Computed values

Q: What does DFT-LDA give for a sheet of graphite (C) in P63/mmc (4 layers)?
A: The energy of cleavage is 0.14 J m⁻².

Task: estimate the r²SCAN with spin-orbit coupling result for NaCuSe in P4/nmm, tetragonal (temperature: 300, doping: 20).
Answer: conductivity effective mass at an electron concentration of 10²⁰ cm⁻³ and 300 K 0.24 m₀, peak thermoelectric power factor (PF) for electrons at 300 K with a constant relaxation time of 10 fs 1.3 μW/(cm K²), peak thermoelectric power factor (PF) for electrons along the most favorable axis at 300 K with a constant relaxation time of 10 fs 1.4 μW/(cm K²), hole m*_cond at p = 10²⁰ cm⁻³ and 300 K 0.96 m₀, p-type power factor maximised over carrier concentration at 300 K for a 10 fs scattering time 14.9 μW/(cm K²) and (S²σ)_max for hole doping along the highest-PF axis (CRTA, τ = 10 fs, T = 300 K) 22.0 μW/(cm K²)

Task: estimate the r2SCAN meta-GGA result for Pd4BiAs3 in Imm2, orthorhombic.
Answer: enthalpy of formation -0.31 eV atom⁻¹

Task: estimate the vdW-DF result for B2 AuZn in Pm-3m.
Answer: N(E) within ~0.2 eV of EF 0.246 states/eV per atom and ⟨vF⟩ 14.87 10⁵ m/s

Task: estimate the r2SCAN meta-GGA result for LaIr2P2 in P4/nmm, tetragonal.
Answer: volumetric mass density 11.43 g/cc, cohesive energy (E_coh) 6.12 eV atom⁻¹ and electronic density of states at the Fermi level N(EF) 0.37 per eV per atom

Task: estimate the r2SCAN meta-GGA result for TlCrOF2 in P4/mmm, tetragonal.
Answer: computed minimum direct band gap 0.78 eV

Q: What does HSEsol give for NaAgCl4 in I4/mcm, tetragonal?
A: The volume per atom is 23.9 Å³/atom.

Q: What does PET-OMat-S (machine-learned potential) give for W2Al3 in I4/mmm?
A: The K0 is 153 GPa.